1. Y8AlSi2O16(AsO4) [P1]: DFT-r2SCAN cell volume (Z = 1) 409.9 Å³, volume per atom 12.81 Å³
2. Nb2ZrCN2 [P3m1]: DFT-PBEsol cell volume 66.80 Å³, number of formula units Z 1
3. InSc2N3 [P-3m1]: SevenNet-0 (machine-learned potential) cell volume 71.25 Å³, number of formula units Z 1, volume per atom 11.88 Å³
4. Li2La4AgAuO4Se4 [I-42m]: MACE-MPA-0 (machine-learned potential) cell volume (Z = 2) 625.2 Å³, volume per atom 19.54 Å³
5. NbWAlC [P63mc]: DFT-PBE cell volume 111.9 Å³, number of atoms in the cell 8, volume per atom 13.98 Å³
6. Ti3Ta3Al2C4 [P3m1]: MACE-MPA-0 (machine-learned potential) cell volume (12 atoms) 155.2 Å³
7. C16H28N2O4 [P-1]: r2SCAN+rVV10 cell volume 400.0 Å³, number of formula units Z 1
8. Ca3Ag8Zn [R3m]: DFT-r2SCAN cell volume (hexagonal axes) 755.3 Å³, number of formula units Z 3
9. RhIr2 [P-3m1]: DFT-PBE cell volume 42.98 Å³, number of atoms in the cell 3
10. zirconia [P42/nmc]: PET-MAD-S 1.6 (machine-learned potential) cell volume (Z = 2) 67.85 Å³
11. ScZr4Tl5 [P4/mmm]: PET-OMat-S (machine-learned potential) cell volume (Z = 1) 229.9 Å³
12. Al3P2As [Imm2]: PET-OMAD-S (machine-learned potential) cell volume (12 atoms) 254.7 Å³
13. Y2Th4SnSe12 [P-1]: r2SCAN+rVV10 cell volume (Z = 1) 488.7 Å³, volume per atom 25.72 Å³
14. HfSnO3 [Pbam]: DFT-HSE06 cell volume (40 atoms) 564.8 Å³
15. zincblende boron phosphide [F-43m]: WC cell volume (Z = 4) 92.60 Å³
16. MgZrCoRh [P-42m]: DFT-HSE06 cell volume 244.4 Å³, number of atoms in the cell 16, volume per atom 15.28 Å³